First-principles data

We ran r²SCAN on Zn2PdO4 in Imma and found that its average self-force constant of Zn is 157 N/m, its average self-force constant of Pd is 593 N/m and its average self-force constant of O is 217 N/m. When CoGeLi2S4 in Pc is calculated with r²SCAN, the average self-force constant of Li is 46 N/m, the average self-force constant of Co is 145 N/m, the average self-force constant of Ge is 258 N/m and the average self-force constant of S is 139 N/m. We ran r²SCAN on Nowotny–Juza lithium zinc nitride and found that its average self-force constant of Li is 91 N/m, its average self-force constant of Zn is 148 N/m and its average self-force constant of N is 177 N/m.